Simulation summary

- PtNi2Si4 in R-3m, #166: r²SCAN+rVV10 cell volume (hexagonal axes) 283.0 Å³, number of atoms in the cell 21, volume per atom 13.48 Å³
- Y2AlSi2 in Immm, #71: HSE12s cell volume 202.6 Å³, number of atoms in the cell 10
- Ca2BiMnO6 in Cmc21: r²SCAN cell volume 580.0 Å³, number of formula units Z 4
- ZrNbMoS5 in Cmcm, #63: r²SCAN+rVV10 cell volume (Z = 8) 1215 Å³, volume per atom 18.98 Å³
- GeSiN2O in Cm, #8: SevenNet-l3i5 (machine-learned potential) cell volume (Z = 4) 260.5 Å³, volume per atom 13.03 Å³
- CuNiPdO4 in Imma: r²SCAN+U cell volume 300.7 Å³, number of formula units Z 4
- C2H6Cd in P21/c, #14: vdW-DF3-opt2 cell volume 371.7 Å³, number of formula units Z 4
- Pt6GaSb in P4/mmm, #123: GGA-PBE cell volume 129.3 Å³, number of formula units Z 1
- TiBiAl2O6 in P4/mmm, #123: LDA cell volume 96.94 Å³, number of atoms in the cell 10
- AlVO4 in Cmcm: HSE cell volume 258.5 Å³, number of atoms in the cell 24
- Nb2W2Mo in C2/m, #12: GGA-PBE cell volume (Z = 2) 166.7 Å³, volume per atom 16.67 Å³
- MgIrSn4 in I4/mcm: r²SCAN cell volume (Z = 4) 536.6 Å³
- Tl4MoO5 in I4: r²SCAN cell volume (20 atoms) 372.2 Å³
- AgAl in P-6m2: r²SCAN cell volume 32.79 Å³, number of formula units Z 1
- Li2NbVTe4 in P-6m2, #187: r²SCAN cell volume 179.0 Å³, number of atoms in the cell 8
- Mg7Dy10Eu3Fe4 in R3m, #160: PBE+U cell volume (hexagonal axes) 1917 Å³, number of formula units Z 3
- La2YSnN in P4/mmm, #123: r²SCAN+rVV10 cell volume 124.8 Å³, number of formula units Z 1
- CaMgHg2Al2 in P-3m1, #164: SevenNet-0 (machine-learned potential) cell volume 133.8 Å³, number of atoms in the cell 6, volume per atom 22.30 Å³
- CuNb2O6 in P-1: GGA-PBEsol (remark: not the ground state) cell volume 111.2 Å³, number of atoms in the cell 9
- BiSbO2Br2 in Imma, #74: LDA cell volume (Z = 4) 464.1 Å³, volume per atom 19.34 Å³
- Cs3LaAc2Te6 in C2/m, #12: r²SCAN+rVV10 cell volume 1072 Å³, number of formula units Z 2, volume per atom 44.67 Å³
- AcSbTe in P4/nmm, #129: rev-vdW-DF2 cell volume 201.5 Å³, number of atoms in the cell 6
- Co2Ni2GeSi3 in Pm, #6: GGA-PBEsol cell volume (8 atoms) 95.36 Å³
- LiGaNCl in R3m, #160: PBE+D3(BJ) cell volume (hexagonal axes, Z = 3) 158.1 Å³, volume per atom 13.18 Å³
- CuAg3Si2Se6 in P1, #1: r²SCAN cell volume (12 atoms) 283.8 Å³
- AgPt3Au2 in C2, #5: EAM (force field) cell volume (12 atoms) 187.4 Å³, volume per atom 15.62 Å³
- Mg2GeSe4 in Pnma, #62: revPBE+D3 cell volume (28 atoms) 642.9 Å³, volume per atom 22.96 Å³
- MnCo2B4 in Immm: GGA-PBEsol cell volume 104.5 Å³, number of formula units Z 2
- Cu3Mg2SbO6 in C2/m: HSE cell volume 286.6 Å³, number of formula units Z 2
- NaLiMn2S4 in Pm: GGA-PBE cell volume 176.0 Å³, number of atoms in the cell 8
- MnFe3PdNi in Pm, #6: GGA-PBEsol cell volume 69.46 Å³, number of formula units Z 1
- Cd3STeSe in Cm, #8: TM cell volume 700.1 Å³, number of atoms in the cell 24